First-principles data

Li₆Tl₂Pb (Cmmm, no. 65) (NM calculation) was studied in r²SCAN, where its ρ equals 6.14 g/cm³, its energy of cohesion equals 2.09 eV per atom and its N(EF) equals 0.319 per eV per atom.

Within r²SCAN, Hf₂N₂Te (P3̄m1, no. 164) is found to have a ρ of 10.41 g/cm³, an energy of cohesion of 6.54 eV per atom and a N(EF) of 0.10 per eV per atom.

Na₃Cu₇S₇ (R3m, no. 160) was studied in r²SCAN, where its ρ equals 4.24 g/cm³, its energy above the lowest-energy combination of other phases equals 5 meV/atom, its energy of cohesion equals 3.61 eV per atom and its N(EF) equals 0.65 per eV per atom.

Within r2SCAN+rVV10, CuCoSe₂Br₄ (Cc, no. 9) is found to have a ρ of 5.03 g/cm³, an energy above the lowest-energy combination of other phases of 63 meV/atom and an energy of cohesion of 2.89 eV per atom.

Within r2SCAN+U, tantalum pentafluoride (I4/m, no. 87) is found to have a ρ of 5.42 g/cm³. As measured, TaF5 (monoclinic, C2/m) has a density of 5.19 g/cm³ (single crystal).

Within PBE+U, FeAlRh2O6 (P-6m2) is found to have a ρ of 6.00 g/cm³.

RbCd₂Bi₂ (Pnma, no. 62) was studied in LDA, where its ρ equals 7.76 g/cm³ and its N(EF) equals 0.46 per eV per atom.

HeAlF₃ (Pm3̄m, no. 221) was studied in r2SCAN+rVV10, where its ρ equals 3.11 g/cm³, its energy above the lowest-energy combination of other phases equals 31 meV/atom and its energy of cohesion equals 4.38 eV per atom.

Within PBEsol, Sc₄Pt₇Ga₆ (Im3̄m, no. 229) is found to have a ρ of 11.88 g/cm³ and a N(EF) of 0.30 per eV per atom.

Within r2SCAN+rVV10, chromium(II) selenide (Cccm, no. 66) is found to have a ρ of 4.92 g/cm³, an energy above the lowest-energy combination of other phases of 171 meV/atom and an energy of cohesion of 3.78 eV per atom. As measured, CrSe (hexagonal, P63/mmc) has a density of 6.1 g/cm³ (298 K).

Within r²SCAN, LiMgPdIn (F-43m) is found to have a ρ of 6.19 g/cm³, an energy above the lowest-energy combination of other phases of -26 meV/atom, an energy of cohesion of 3.02 eV per atom and a N(EF) of 0.31 per eV per atom.

Within r2SCAN+rVV10, Na3VSeS3 (P21) is found to have a ρ of 2.77 g/cm³, an energy above the lowest-energy combination of other phases of 18 meV/atom and an energy of cohesion of 3.72 eV per atom.